Within r2SCAN+rVV10, Tl3Bi2CrSe6 in C2/m is found to have an average Bader charge of Tl of 0.54 e, an average Bader charge of Bi of 1.13 e, an average Bader charge of Cr of 1.28 e and an average Bader charge of Se of -0.86 e. Sc6TeO12 in R-3 was studied in r2SCAN, where its calculated VBM–CBM gap equals 4.31 eV. Within r2SCAN+U, BaDyFe2O5 in Pmma is found to have an electron density-of-states effective mass of 1.3 m_e, a Nc at room temperature of 3.6e+19 per cm³, a ΔE to next CB (same spin) of 0.29 eV, a hole effective mass of 8.7 m_e, a hole DOS mass mdh of 13 m_e and a hole effective density of states (Nv) at room temperature of 1.2e+21 per cm³. Within r2SCAN, PuPO in Cmcm is found to have an occupation n_2p per O atom of 4.7 and an O 2p-band center vs. EF (occupied states) of -4.78 eV. Y6PtSe4 in Cmcm was studied in r2SCAN, where its calculated VBM–CBM gap equals 0.00 eV. Within r2SCAN, Sr2LuNbO6 in C2/m is found to have a hole effective mass (harmonic mean over directions) of 0.905 m_e, a modulus of rigidity (Hill average) of 76.13 GPa, an E_Hill of 196.2 GPa, an isotropic Poisson ratio (VRH) of 0.289 and an isotropic aggregate VP of 6.302 km s⁻¹. Within r2SCAN + spin-orbit coupling, n-type conduction in AlGeP in P3m1 (remark: The undoped crystal's own electrons and holes change the coefficient by 10 μV/K or more up to 10¹⁸ per cm³ at 900 K, and the second set's often at heavier doping and lower temperature too. Those values hang on the gap, and on giving electrons and holes the same relaxation time. r2SCAN usually makes a gap too narrow. HSE06 gives these bands a gap of 1.20 eV) is found to have a Seebeck coefficient S at T = 600 K and doping concentration 1e+18 cm⁻³ of -616 μV/K, a Seebeck coefficient S at T = 600 K and doping concentration 1e+19 cm⁻³ of -419 μV/K, a Seebeck coefficient S at T = 600 K and doping concentration 1e+20 cm⁻³ of -228 μV/K and a Seebeck coefficient S at T = 600 K and doping concentration 1e+21 cm⁻³ of -85 μV/K. Mn3PS8 in R-3m was studied in r2SCAN+rVV10, where its formation energy from the elements equals -0.65 eV per atom. Ba3In8Bi3 in Immm was studied in r2SCAN+rVV10, where its absorption cross section per particle volume (C_abs/V) for a small sphere immersed in water, 400 to 700 nm equals 15 μm²/μm³ and its absorption cross section per particle volume (C_abs/V) for a small sphere immersed in water, 700 to 1350 nm equals 3.9 μm²/μm³. Ti4NiC2 in Cmcm was studied in r2SCAN, where its unscreened Drude plasma energy equals 3.15 eV, its lowest principal unscreened plasma frequency equals 1.59 eV, its lowest plasmon energy ħω_pl equals 18.32 eV, its solar absorptivity of the opaque material equals 46 %, its visible light transmittance of a 10 nm film equals 29 % and its energy width ΔE of the hyperbolic window equals 0.00 eV. Within PBEsol, Mn7Pd9 in I4/mmm (P = 9 GPa) (remark: not the ground state) is found to have a V/N of 13.7 A^3/atom. AgInSnS4 in Imma was studied in r2SCAN, where its modulus of rigidity equals 23.9 GPa, its Young's modulus equals 64.5 GPa, its Poisson ratio equals 0.35, its theoretical density equals 4.92 g cm⁻³, its bulk modulus (K) equals 70.5 GPa and its elastic anisotropy index Aᵁ equals 1.4. In the lab, AgInSnS4 (cubic, Fd-3m) shows a density of 4.91 g/cm³. A Te vacancy defect in AgInTeSe in I2_12_12_1 was studied in DD-RSH-CAM, where its (+2/0) defect level above the top of the valence band equals 0.41 eV and its (+2/0) defect level below the bottom of the conduction band equals 0.85 eV. Within r2SCAN+SOC, the (111) face of L12 TiRh3 (film thickness 13.2 Å) is found to have an E_surf of 2.32 J/m². Within r2SCAN+rVV10 shifted to the HSE06 gap, CrTeBr in P3m1 is found to have a calculated onset energy in excess of the band gap Eg of 1.21 eV, a direct absorption onset at α = 10 μm⁻¹ of 2.33 eV, a coefficient of direct absorption for 589 nm light of 0.00 per μm and a photovoltaic efficiency limit of a 0.5 μm film from direct optical transitions of 6.4 %. Within r2SCAN, AgGa3Al in P6_3mc is found to have a V/N of 17.0 A^3/atom.